Within r2SCAN+rVV10, HgSn₂Bi₂ (C2/m) is found to have an elastic constant (C46) of -1.5 GPa.
crystalline HfTaN₂ on amorphous Al₂O₃, with 2 O/nm² at the interface was studied in r2SCAN with HSE06 band edges (remark: a learned potential made the glass; doubtful), where its hole barrier equals 2.948 eV.
Interstitial Ga in BaGa4O7 (Pmn21) was studied in HSE06 (remark: further charges may be stable), where its transition level above valence band (+3/+2) equals 2.32 eV, its transition level below conduction band (+3/+2) equals 2.26 eV, its transition level above valence band (+2/+1) equals 2.86 eV, its transition level below conduction band (+2/+1) equals 1.72 eV, its transition level above valence band (+1/0) equals 4.55 eV and its transition level below conduction band (+1/0) equals 0.03 eV.
Mg(NH₃)₂I₂ (C2/m) was studied in r2SCAN+rVV10, where its volume equals 15 Å³ per atom.
Within r²SCAN, Pd₃Ga₂Al₈ (Cmmm) is found to have a permittivity at 633 nm (ε1) of 7.3 and a permittivity at 633 nm (ε2) of 35.
Within r2SCAN shifted to the HSE06 gap, Ti₃Pd₄Sb₄ (I4̄2m) is found to have a calculated onset above band gap of 0.38 eV, an onset of direct absorption at 10 per μm of 1.56 eV, a direct absorption at 589 nm of 60 per μm and an efficiency of an ideal solar cell 0.5 μm thick by direct absorption of 21.6 %.
Within r²SCAN, chalcopyrite-type CuFeSe₂ is found to have a shear modulus of 21 GPa and a Young's modulus of 58 GPa.
K3(SeO4)F (I4/mcm) was studied in r²SCAN (remark: without LO-TO splitting), where its top optical phonon equals 888 cm⁻¹.
Within r2SCAN+rVV10, a-In₂₀Ge₁₇Te₆₃ (remark: a learned potential made the glass) is found to have a harmonic heat capacity (100 K) of 0.175 J/(g K), a harmonic heat capacity (150 K) of 0.195 J/(g K), a harmonic heat capacity (200 K) of 0.203 J/(g K), a harmonic heat capacity (250 K) of 0.208 J/(g K), a harmonic heat capacity (300 K) of 0.210 J/(g K) and a harmonic heat capacity (400 K) of 0.212 J/(g K).
Within r2SCAN+rVV10, La2OSe2 (Pnma) (at 600 K) is found to have a cubic forces at classical thermal displacements percent of harmonic of 23, a four phonon percent of heat carrying phonons scattering of 11 and a tunnelling percent of conductivity of 17.
Within r2SCAN+U, MnFeF₅ (C2/c) is found to have a bulk modulus of 83 GPa.
Within rev-vdW-DF2, neutral antisite Sc on the Rh sublattice in ScRhCu₄ (F4̄3m) (calculated in a cell of 24 atoms) is found to have a density of states within about 0.4 eV of the Fermi level of 0.626 states/eV per atom.
Hf₂WPd (P4/mmm) (+3% axial strain in the [110] direction) was studied in HSE06 (remark: without LO-TO splitting), where its top optical phonon equals 167 cm⁻¹.
Within r2SCAN+rVV10, C₈H₁₂CdCl₂N₆O₆ (P1̄) is found to have an electron density of states mass of 12 m_e, an effective density of conduction states at 300 K of 1.1e+21 per cm³, a distance to the next conduction band of 0.00 eV, a hole mass of 8.4 m_e, a hole density of states mass of 11 m_e and an effective density of valence states at 300 K of 9.4e+20 per cm³.
Y₃AsTe₂ (P3̄m1) ((0001) biaxial strain, ε = -0.75%) was studied in PET-OMat-S (machine-learned potential), where its energy relative to the unstrained cell equals 0.870 meV/atom and its mean in-plane stress, positive in tension equals -0.642 GPa.
Within sX-LDA, ordered K₀.₅Rb₀.₅UO₃ (Fm3̄m) (+3% axial strain in the [111] direction) (remark: doubtful: the result may have an error that comes from the set-up or the analysis) is found to have an onset of strong absorption (10 per μm) of 6.056 eV, a reflectance at 589 nm of 11.24 %, a refractive index at 589 nm of 2.009, an extinction coefficient at 589 nm of 0.000, a refractive index at 193 nm of 2.791 and an extinction coefficient at 193 nm of 0.476.
Within r²SCAN, the (111) facet of In₂Ti₂O₇ (C2/m) is found to have a surface ionization energy of 7.1 eV.
Within r²SCAN, RbCaCoH₆ (F4̄3m) is found to have an electrons per atom (filled shells, Rb 4p) of 6.0, a band centre from the valence band top (filled shells, Rb 4p) of -9.52 eV, an electrons per atom (filled shells, Co 3d) of 8.0, a band centre from the valence band top (filled shells, Co 3d) of -0.61 eV, an electrons per atom (filled shells, H 1s) of 1.4 and a band centre from the valence band top (filled shells, H 1s) of -2.41 eV.
Within r2SCAN shifted to the HSE06 gap, ordered Cd₀.₅Zn₀.₅O (I4̄2d) is found to have a calculated onset above band gap of 0.02 eV, an onset of direct absorption at 10 per μm of 1.95 eV, a direct absorption at 589 nm of 11 per μm and an efficiency of an ideal solar cell 0.5 μm thick by direct absorption of 32.0 %.
PtGe₄ (P4/nbm) was studied in r²SCAN, where its states at the Fermi level equals 0.37 per eV per atom.
Within r²SCAN, Y₃RuPt₂In₂Sn (Amm2) is found to have an electrons per atom (filled shells, In 5s) of 1.1, a band centre from the Fermi level (filled shells, In 5s) of -5.95 eV, an electrons per atom (filled shells, In 5p) of 2.2, a band centre from the Fermi level (filled shells, In 5p) of -2.55 eV, an electrons per atom (filled shells, Sn 5s) of 1.3 and a band centre from the Fermi level (filled shells, Sn 5s) of -7.91 eV.
C₂₃H₂₈NO₃P (P1) was studied in r2SCAN+rVV10, where its elastic constant (C44) equals 11.7 GPa, its elastic constant (C55) equals 4.2 GPa, its elastic constant (C66) equals 4.5 GPa, its elastic constant (C14) equals -0.7 GPa, its elastic constant (C15) equals 0.3 GPa and its elastic constant (C16) equals -1.1 GPa.
Within r2SCAN+D3(BJ), PSeBr (R3m) is found to have a hole mass (harmonic mean over directions) of 0.558 m_e.
Within r²SCAN, K₄AuO₄ (I4/m) is found to have a mean electron mass of 18.00 electron masses.